First-principles data

crystal; symmetry; method; remark; magnetic moment [μB per formula unit]
CrSiTe3; R-3; DFT-LDA; -; 3.0
LaCoSb2; P4/nmm; HSE03; other calculations of this phase find no net moment; 1.95
RbAu; Pm-3m; HSEsol; -; 0.00
Ba₃CdO; No. 140; r2SCAN+rVV10; -; 0.00
C14 TaFe₂; -; DFT-LDA; -; 0.27
RbSb; P212121; r²SCAN; -; 0.00
Ba₅SrO₆; No. 12; r2SCAN+rVV10; -; 0.00
TlAlSiO₄; No. 62; r²SCAN; -; 0.00